First-principles data

Calculations on P$_{2}$W (C2/m, #12) with r2SCAN yield a unit-cell volume of 176.4 Å³, a number of atoms in the cell of 12 and a volume per atom of 14.70 Å³.
Calculations on La$_{5}$Si$_{3}$ (I4/mcm, #140) with r2SCAN yield a unit-cell volume of 903.0 Å³, a number of atoms in the cell of 32 and a volume per atom of 28.22 Å³.
With r2SCAN, we obtain for Sn2S3Te (C2) a unit-cell volume (12 atoms) of 387.0 Å³.
Calculations on Cu$_{7}$Pt$_{5}$ (C222, #21) with r2SCAN yield a unit-cell volume (24 atoms) of 319.4 Å³ and a volume per atom of 13.31 Å³.
Calculations on CaPdAgGa (R3m) with PET-OMAD-S (machine-learned potential) yield a unit-cell volume (hexagonal axes, 12 atoms) of 242.4 Å³ and a volume per atom of 20.20 Å³.
With r2SCAN, we obtain for PbSr (Cmcm, #63) a unit-cell volume of 292.2 Å³, a number of atoms in the cell of 8 and a volume per atom of 36.53 Å³.
With r2SCAN, we obtain for C$_{4}$NbSi$_{2}$W (P3m1, #156) a unit-cell volume (Z = 1) of 94.86 Å³.
Calculations on ordered GeSe$_{0.5}$S$_{0.5}$ (P6$_{3}$mc, #186) with r²SCAN+rVV10 yield a unit-cell volume (8 atoms) of 179.4 Å³ and a volume per atom of 22.42 Å³.
With PBEsol, we obtain for Ni$_{2}$Pd$_{4}$Si$_{3}$ (Amm2, #38) a unit-cell volume of 231.4 Å³ and a number of formula units Z of 2.
With PBE, we obtain for CuFe$_{2}$Ni (P4/mmm, #123) a unit-cell volume (4 atoms) of 46.92 Å³.
Calculations on AsBiSe (Pnma, #62) with r2SCAN yield a unit-cell volume (Z = 4) of 330.3 Å³.
With r²SCAN+rVV10, we obtain for B$_{5}$GaN$_{6}$ (P$\bar{6}$2m, #189) a unit-cell volume (12 atoms) of 114.2 Å³ and a volume per atom of 9.515 Å³.